Computed values

Q: What does PBEsol give for V4CoNi3Si4 (space group Pmm2)?
A: The volume of the unit cell (12 atoms) is 158.8 Å³.